Calculated properties

[r²SCAN] NbV2C2 in R-3m: r2SCAN resistivity of a square wire of width 8 nm at 300 K, including any spin-orbit correction = 30.3 μΩ·cm, r2SCAN Drude scattering time τ of electrons at 300 K, including any SOC correction = 12.6 fs, phonon-limited resistivity at 77 K from the Ziman formula (r2SCAN, including any spin-orbit correction) = 1.13 μΩ·cm, bare plasma frequency from the r2SCAN functional, after any correction for spin-orbit effects = 4.76 eV, temperature coefficient of the phonon-limited resistivity at 300 K (r2SCAN, with any spin-orbit correction) = 0.467 % per K, ρ_max/ρ_min over directions (r2SCAN, SOC-corrected where applicable) = 1.09
[HSE06 + SOC] K2LiBO3 in C2, holes (remark: The holes are so heavy that they may hop rather than move in bands, which the calculation assumes): 300 K Seebeck coefficient when doped to 1e+18 carriers per cubic centimeter = 792 uV/K, 300 K Seebeck coefficient when doped to 1e+19 carriers per cubic centimeter = 594 uV/K, 300 K Seebeck coefficient when doped to 1e+20 carriers per cubic centimeter = 395 uV/K, 300 K Seebeck coefficient when doped to 1e+21 carriers per cubic centimeter = 194 uV/K
[rev-vdW-DF2] W2NiAl3 in R-3m, -4.5% uniaxial strain along [0001] (remark: without LO-TO splitting): highest-frequency Γ mode without LO–TO splitting = 580 1/cm
[PET-OMAD-S (machine-learned potential)] CoAl2 in I4/mmm: lowest q = 0 optical phonon frequency ν_opt (minus sign if imaginary) = 223.4 1/cm
[r2SCAN + SOC] La4N2Te2Se in C2/m, p-type conduction (remark: The undoped crystal's own electrons and holes change the coefficient by 10 μV/K or more up to 10¹⁸ per cm³ at 900 K, and the second set's often at heavier doping and lower temperature too. Those values hang on the gap, and on giving electrons and holes the same relaxation time. r2SCAN usually makes a gap too narrow. HSE06 gives these bands a gap of 1.21 eV): 300 K Seebeck coefficient when doped to 1e+18 carriers per cubic centimeter = 468 uV/K, 300 K Seebeck coefficient when doped to 1e+19 carriers per cubic centimeter = 275 uV/K, 300 K Seebeck coefficient when doped to 1e+20 carriers per cubic centimeter = 119 uV/K, 300 K Seebeck coefficient when doped to 1e+21 carriers per cubic centimeter = 40 uV/K
[PBEsol+DMFT] NbPt3 in Pm-3m, on the lattice of NbIr3: maximum PM-phase persistent d-shell moment = 0.333 μB, maximum instantaneous local moment of a d shell = 1.732 μB, quasiparticle mass renormalization = 1.155
[r2SCAN+rVV10] Cd2SnGeAs4 in I-4, (001) surface, terminated by half a layer of As over CdGe and, on the other side, terminated by half a layer of As over CdSn: mean surface energy γ = 0.79 J/m2, average tensile surface stress (τ11 + τ22)/2 = 1.0 N/m
[r²SCAN] Li3Sr2C6O6N6F in P63/m, at 300 K: cubic anharmonic force as a percentage of the harmonic force at classical thermal displacements = 12, Γ_4ph as a percentage of Γ_total for heat-carrying phonons = 8, coherence contribution to lattice thermal conductivity in percent = 21
[r²SCAN] LiScSn2O6 in R3, -2.4% uniaxial strain along [0001]: lowest q = 0 optical phonon frequency ν_opt (minus sign if imaginary) = 182.4 1/cm
[r²SCAN] CaCuSn4 in Cmcm: K0 = 54 GPa
[r²SCAN] Mg2Ge3O8 in C2/m: dimensionless Fröhlich coupling strength for electrons = 1.50, electron-polaron binding energy Eb = 128 meV, polaron-renormalized electron effective mass = 0.46 m_e, Fröhlich electron-phonon coupling parameter for holes = 5.62, mean polar LO phonon energy = 84 meV
[r²SCAN] KFeScS3 in P21/m: energy above the ground-state hull = 11 meV/atom, cohesion energy = 4.61 eV atom⁻¹, D_calc = 2.81 g/cm3
[PET-OMat-S (machine-learned potential)] D022 vanadium trialuminide: lowest q = 0 optical phonon frequency ν_opt (minus sign if imaginary) = 222.6 1/cm
[r2SCAN+rVV10] arsenic triselenide in P-1, at 300 K: upper cut-off frequency enclosing 50% of the integrated spectral thermal conductivity κ(ω) for 100 nm grains = 29 1/cm, upper cut-off frequency enclosing 90% of the integrated spectral thermal conductivity κ(ω) for 100 nm grains = 103 1/cm
[r²SCAN] Sr16Cu8O23 in P-1, (1-10) surface, terminated by Sr8O8 over Cu8O7: scalar surface stress ½ Tr f (positive if tensile) = 2.0 N/m
[HSE06] Bi6MnSe10 in R-3m, (0001) surface, ending in Se over Bi, Se, Bi, Se, Se, Bi and Se, from the bulk band edges: surface ionization energy = 5.76 eV
[r²SCAN] Sc6PdCu5 in Cmmm: ⟨V_Bader⟩(Sc) = 11.5 Å^3, ⟨V_Bader⟩(Pd) = 26.2 Å^3, ⟨V_Bader⟩(Cu) = 22.1 Å^3
[r²SCAN] lead tetraborate in Pmn21: dimensionless Fröhlich coupling strength for electrons = 2.88, electron-polaron binding energy Eb = 176 meV, polaron-renormalized electron effective mass = 1.2 m_e, Fröhlich electron-phonon coupling parameter for holes = 4.87, polaronic binding energy of a hole = 307 meV, effective mass of the hole polaron = 6.9 m_e
[r2SCAN+U] MnP4O12 in P21 (remark: without LO-TO splitting): highest-frequency Γ mode without LO–TO splitting = 1360 1/cm
[r2SCAN+rVV10] ordered Nb2Se0.5S0.5 in P4mm: ΔHf = -0.71 eV atom⁻¹
[r²SCAN] Ca2BiF2 in I4/mmm: ΔHf = -2.94 eV atom⁻¹
[r²SCAN] La2MnAgAs2O2 in P-4m2: magnetic moment = 0.50 μB per atom
[r2SCAN+rVV10] F-43m ZnS(110) on Pm-3m Rb3AuO(110): work of separation = 0.970 J/m2, shortest interatomic distance across the interface = 1.86 Å, dipole-induced potential shift at the interface = 3.82 eV
[r2SCAN+U] K2CuPd3F12 in C2/m: potassium electric field gradient (Vzz) = -0.65 ×10²¹ V/m², asymmetry parameter η of the K EFG tensor = 0.82, magnitude of e²qQ/h at the K site = 0.953 MHz, highest nuclear quadrupole resonance frequency of potassium = 0.527 MHz, copper electric field gradient (Vzz) = -18.5 ×10²¹ V/m², asymmetry parameter η of the Cu EFG tensor = 0.04